DFT results

1. Rb₂ZnTe₂ [Pmmn]: r2SCAN, of the electrons alone birefringence 0.432, refractive index 2.130
2. sodium azide (NaN₃) [C2/m]: HSE06, of the electrons alone, at long wavelengths birefringence 0.406, refractive index 1.496 [experiment: NaN3 (R-3m): size of the birefringence = 0.36 (at 589 nm), refractive index = 1.52 (along c)]
3. niobium oxide diiodide (NbOI₂) [C2]: r2SCAN, of the electrons alone, at long wavelengths birefringence 0.627, refractive index 2.618
4. K₂HgSe₂ [Pbam]: r2SCAN, of the electrons alone birefringence 0.480, refractive index 2.049
5. bismuth selenoiodide (BiSeI) [Pmmn]: r2SCAN, of the electrons alone, at long wavelengths birefringence 2.072, refractive index 3.582
6. Na₂WSe₄ [Pnma]: r2SCAN, of the electrons alone, at long wavelengths birefringence 0.099, refractive index 2.192
7. YTeI [Pmmn]: r2SCAN, of the electrons alone, at long wavelengths birefringence 0.417, refractive index 2.421
8. Bi₂AuGeSe₅ [P2/m]: r2SCAN, of the electrons alone, at long wavelengths birefringence 1.298, refractive index 4.327
9. KTlCl2 [I4/mmm]: r2SCAN, of the electrons alone, at long wavelengths birefringence 0.007, refractive index 1.933
10. Hg2SO4 [P2/c]: r2SCAN, of the electrons alone birefringence 0.384, refractive index 1.954 [experiment: refractive index = 2.21 (at 589 nm, greatest principal value)]
11. K₂ZrAs₂O₆ [R-3m]: HSE06, of the electrons alone, at long wavelengths birefringence 0.267, refractive index 1.815
12. KMgBr₃ [P6₃/mmc]: r2SCAN, of the electrons alone, at long wavelengths birefringence 0.013, refractive index 1.700